{"formula": "orthorhombic ZrNb2Ti3Ge2Si", "sg": "No. 38", "xc": "rSCAN", "unit cell volume [Å³]": 300.4, "number of atoms in the cell": 18}
{"formula": "hexagonal K2Mo6N9", "sg": "No. 189", "xc": "DFT (r2SCAN)", "unit cell volume [Å³]": 205.7, "number of formula units Z": 1}
{"formula": "rhombohedral Zn2In3GaO8", "sg": "No. 166", "xc": "r2SCAN+D4", "conventional cell volume (hexagonal axes) [Å³]": 504.5, "number of atoms in the cell": 42}
{"formula": "cubic VWMoRu", "sg": "No. 216", "xc": "SevenNet-l3i5 (machine-learned potential)", "cell volume [Å³]": 239.9, "number of formula units Z": 4}